Computed values

Calculations on tetragonal TiNb4C4 [I4/m, tetragonal] with r²SCAN yield a shear modulus of 152 GPa, a Young's modulus of 375 GPa, a Poisson ratio of 0.23, a density of 7.03 g/cm³, a hydrostatic bulk modulus of 232 GPa and a universal anisotropy index of 0.13.